Computed values

At the DFT-HSE06 level, Ni at an interstitial site in amorphous Si0.3636N0.1818O0.4545 (mean across sites) (remark: this method failed its lab check in oxides; a learned potential made the glass; HSE06 spreads holes too much in silica) shows an Anderson effective correlation energy U for the +1 charge state of 2.52 eV.
According to DFT-HSE06, Cu on the Mg site in amorphous Ca0.1Mg0.1Si0.2O0.6 (mean across sites) (remark: this method failed its lab check; a learned potential made the glass; HSE06 spreads holes too much in silica) has an Anderson effective correlation energy U for the 0 charge state of 2.98 eV.